According to an independent-particle absorption spectrum with spin-orbit coupling (r2SCAN, with HSE06's shift), MgHgTe2 (R3m) (gap: HSE06, wavelength: 589, thickness: 500) has a computed height of the onset of absorption above the band gap with spin-orbit coupling of 0.09 eV, a refractive index at 589 nm with spin-orbit coupling of 3.01 and a birefringence at 589 nm with spin-orbit coupling of 0.075.